First-principles data

Ge2Sb2S5 in P-3m1, (11-21) surface, ending in half a plane of S over Sb, S and Ge; r²SCAN+rVV10; outward relaxation of surface S atoms relative to the slab center: 0.02 Å
monoclinic U3MgBa4O12 in C2/m; r²SCAN+U; VB1–VB2 splitting in the spin channel of the VBM: 0.00 eV; energy spacing ΔE between the α- and β-spin valence-band tops: 2.56 eV
amorphous HfSrO3 on GaN; r²SCAN (remark: a learned potential made the glass); density ρ of the insulating film: 6.504 g/cm3; ion-clamped dielectric constant of the insulator: 3.462
monoclinic SnAgGe2Te4 in P2/m; r²SCAN+rVV10; theoretical E_g^SOC: 0.00 eV
orthorhombic Co4V3B7 in Cmcm; r²SCAN; N(E_F): 0.55 per eV per atom
triclinic Te3SeO8 in P-1, selenium monovacancy (V_Se); r²SCAN+rVV10 with HSE06 band edges (remark: further charges may be stable; From another starting structure this defect rearranged the whole cell, so a lower form exists, its energies are upper limits, and its levels may be wrong); number of unpaired electrons (q = +1): 1; number of unpaired electrons (q = 0): 2; number of unpaired electrons (q = -2): 0.00; number of unpaired electrons (q = -4): 0.00
BaCoGe in Cmme; r²SCAN+rVV10; principal EFG component V_zz at the Ba site: -7.96 ×10²¹ V/m²; EFG asymmetry (Ba): 0.15; size of the Ba NMR quadrupolar coupling C_Q: 45.4 MHz; frequency of the uppermost Ba NQR line: 22.8 MHz; principal EFG component V_zz at the Co site: 1.25 ×10²¹ V/m²; EFG asymmetry (Co): 0.51
triclinic C6H8N2O6 in P-1; r²SCAN+rVV10; density of states effective mass for electrons: 3.6 mₑ; effective density of states in the conduction band at 300 K: 1.7e+20 cm⁻³; energy offset of the second conduction band from the first: 0.12 eV; hole effective mass: 27 mₑ; hole DOS effective mass: 22 mₑ; N_v at 300 K: 2.5e+21 cm⁻³
orthorhombic Al3Nd2Ge4 in Cmce; r²SCAN; interband contribution to ε_2 at 3 eV: 23; interband contribution to ε_2 at 5 eV: 8.3
trigonal AlTaZrC in P-3m1; r²SCAN; number of 4d electrons per zirconium atom in filled states: 2.9; centroid of the occupied Zr 4d PDOS (E_F = 0): -2.42 eV; number of 5d electrons per tantalum atom in filled states: 3.9; centroid of the occupied Ta 5d PDOS (E_F = 0): -3.29 eV; number of 3p electrons per aluminum atom in filled states: 2.2; centroid of the occupied Al 3p PDOS (E_F = 0): -2.64 eV
YIn2GaI6 in R3; r²SCAN+rVV10; energy above the ground-state hull: 81 meV per atom; cohesive energy (E_coh): 3.00 eV/atom; density: 4.53 g/cm3; formation enthalpy with spin-orbit coupling: -0.843 eV/atom
trigonal AmPa2O6 in P-3m1; r²SCAN; N(E_F): 0.50 per eV per atom
orthorhombic CeBr3 in Cmcm; r²SCAN+rVV10; V/N: 30.1 Å^3/atom
Y2RhZn in Amm2; r²SCAN; resistivity–mean free path product along the worst axis: 27.7 ×10⁻¹⁶ Ω m²
Cr2B in I4/mcm; r²SCAN; a-axis lattice constant: 5.109 Å; unit-cell edge length c: 4.245 Å; density: 6.884 g/cm3; mean NN distance: 2.161 Å; shortest center-to-vertex distance in the B coordination polyhedron: 2.122 Å; distance from B to its farthest first-shell neighbor: 2.181 Å [experimental value: a = 5.18, c = 4.316 Å (CuAl2 type), density 6.53 g/cm³ (CuAl2 type, theoretical (X-ray) density)]
orthorhombic PtNaRbP2 in Cmcm; r²SCAN shifted to the HSE06 gap; refractive index n along [100] at λ = 589 nm: 3.15; b-axis refractive index at 589 nm: 4.32; refractive index n in the crystallographic c direction at λ = 589 nm: 3.92